DFT results

With PET-OMAD-S (machine-learned potential), we obtain for Ta5AlC2 (P-6m2) a bulk modulus of 202 GPa.